DFT results

r²SCAN predicts that BaLa2TeO8 (space group P-1) has an energy above the convex hull of 118 meV/atom, a cohesive energy (E_coh) of 5.41 eV per atom, a crystal density of 5.08 g/cm3 and a formation energy E_f calculated with spin–orbit coupling (SOC) of -2.498 eV per atom.